DFT results

monoclinic Rb₃TlS₃ in #12
functional: r²SCAN+rVV10
unit cell volume (28 atoms): 948.4 Å³

tetragonal KYCo₂O₅ in #113
functional: r²SCAN+U
unit cell volume (Z = 2): 221.2 Å³
volume per atom: 12.29 Å³

monoclinic Zn₃PBr₂Cl in #6
functional: HSEsol
unit cell volume: 178.6 Å³
number of formula units Z: 1

α-yttrium fluorosulfide
functional: PET-OMat-S (machine-learned potential)
unit cell volume (Z = 2): 98.40 Å³
volume per atom: 16.40 Å³

Ag4AuSn in C2
functional: PBEsol
unit cell volume (Z = 2): 211.3 Å³
volume per atom: 17.61 Å³

monoclinic Al₃As₂PO₁₂ in #5
functional: CHGNet 0.3.0 (machine-learned potential)
unit cell volume (Z = 2): 530.4 Å³

tetragonal CdIn₂S₄ (cadmium indium sulfide) in #82
functional: r2SCAN
unit cell volume: 366.4 Å³
number of formula units Z: 2

Cr3ZnN in P-4m2
functional: r2SCAN
unit cell volume (Z = 1): 62.60 Å³

rhombohedral Al₅P₂AsSb₂ in #160
functional: PBEsol
unit cell volume (hexagonal axes): 726.2 Å³
number of formula units Z: 3

InAlSb2 in P-4m2
functional: r²SCAN+rVV10
unit cell volume: 127.0 Å³
number of formula units Z: 1

monoclinic La₃CNF₂ in #11
functional: r2SCAN
unit cell volume: 257.3 Å³
number of atoms in the cell: 14

orthorhombic PbBiO₂Cl in #63
functional: r2SCAN
unit cell volume (20 atoms): 394.8 Å³